{"formula": "Zn2InN2F", "sg": "I-4m2", "xc": "Pollmann-Büttner model on r2SCAN+rVV10, with the ions' screening", "binding energy of the direct exciton with the ions' screening [eV]": 0.0098, "radius of the direct exciton with the ions' screening [Å]": 57.9}
{"formula": "Hf2ZrTiS8", "sg": "P2/m", "case": "+4.5% uniaxial strain along [010]", "xc": "GW (G0W0@PBE)", "computed smallest direct gap [eV]": 1.371}
{"formula": "VRuSi", "sg": "F-43m", "xc": "DFT-LDA", "lowest optical phonon at the zone centre (negative if imaginary) [cm⁻¹]": 211.7}
{"formula": "PbCl2", "sg": "Fm-3m", "xc": "HSE06 hybrid DFT", "computed band gap [eV]": 4.39, "lab value": "PbCl2 (orthorhombic, Pnma): band gap = 4.88 eV (298 K)"}
{"formula": "TlSbS2", "sg": "C2/c", "xc": "HSE06 hybrid DFT", "net magnetic moment [μB/atom]": 0.00}
{"formula": "SnC3Si8", "sg": "C222", "xc": "PET-OMat-S (machine-learned potential)", "formation energy [eV/atom]": 0.32}
{"formula": "LiNbO3-type LiOsO3", "xc": "r2SCAN meta-GGA", "largest atomic moment [μB]": 1.03, "magnetisation [T]": 0.00}
{"formula": "NiAs-type TiSb", "xc": "r2SCAN meta-GGA", "shear modulus [GPa]": 51, "Young's modulus [GPa]": 130}